Computed values

V2O5 (space group Pnma)
functional: r2SCAN+rVV10
m*e (∥ layers): 2.6 m_0
electron density-of-states effective mass: 11 m_0
effective conduction band density of states (300 K): 9.3e+20 per cm³
energy separation to the next conduction band: 0.00 eV
effective mass of a hole (m*h): 3.2 m_0
in-plane mh*: 3.1 m_0

In₂SnBr₂Cl₂ (space group C2/m, monoclinic)
functional: r2SCAN+rVV10
m*e (∥ layers): 0.54 m_0
electron density-of-states effective mass: 1.1 m_0
effective conduction band density of states (300 K): 2.7e+19 per cm³
energy separation to the next conduction band: 1.36 eV
effective mass of a hole (m*h): 0.82 m_0
in-plane mh*: 0.80 m_0

GaPoBr (space group Pnnm, orthorhombic)
functional: r2SCAN+rVV10
m*e (∥ layers): 0.16 m_0
electron density-of-states effective mass: 0.22 m_0
effective conduction band density of states (300 K): 2.6e+18 per cm³
energy separation to the next conduction band: 0.34 eV
effective mass of a hole (m*h): 0.38 m_0
in-plane mh*: 0.27 m_0

ZnIn2S4 (space group P2/m)
functional: r2SCAN+rVV10
m*e (∥ layers): 0.20 m_0
electron density-of-states effective mass: 0.20 m_0
effective conduction band density of states (300 K): 2.3e+18 per cm³
energy separation to the next conduction band: 0.27 eV
effective mass of a hole (m*h): 0.91 m_0
in-plane mh*: 3.6 m_0